Simulation summary

Task: estimate the HSE12s result for Y3NiTe (P21/m).
Answer: unit cell volume 261.7 Å³, number of atoms in the cell 10 and volume per atom 26.17 Å³

Q: What does PBEsol give for TiW2Re (Immm)?
A: The unit cell volume is 121.9 Å³ and the number of atoms in the cell is 8.

Q: What does HSE06 give for mu-phase Ta7Ni6?
A: The volume of the unit cell (hexagonal axes, Z = 3) is 556.9 Å³ and the volume per atom is 14.28 Å³.

Task: estimate the Vashishta (force field) result for InP.
Answer: unit cell volume (8 atoms) 202.1 Å³

Task: estimate the vdW-DF3-opt2 result for Sc3PdNi2 (P4/mmm).
Answer: volume of the conventional unit cell 96.77 Å³ and number of atoms in the cell 6

Q: What does PBE give for CsVMoCl6 (P3m1)?
A: The unit cell volume is 291.4 Å³ and the number of formula units Z is 1.

Q: What does r2SCAN give for MgCu4Sn (F-43m)?
A: The unit cell volume (24 atoms) is 341.5 Å³.

Q: What does MACE-MPA-0 (machine-learned potential) give for Sc2GaAlS6 (R3)?
A: The unit-cell volume (hexagonal axes) is 590.1 Å³ and the number of formula units Z is 3.